delta-GeS$_2$ in #142, oxygen atom occupying a sulfur lattice site, Wyckoff site 32g, x = 0.03, y = 0.01, z = 0.88, growth conditions minimizing the defect's E$_{form}$ by r2SCAN+rVV10 with HSE06 band edges (remark: further charges may be stable) -> formation energy E$_f$ of the defect with charge +1 for a Fermi level at the top of the valence band 0.47 eV, formation energy E$_f$ of the defect with charge 0 for a Fermi level at the top of the valence band 0.52 eV
Yb(NH$_2$)$_2$ in #141 by r²SCAN -> resistivity–mean free path product along the worst axis 87.0 ×10⁻¹⁶ Ω m², current spin polarization 60 %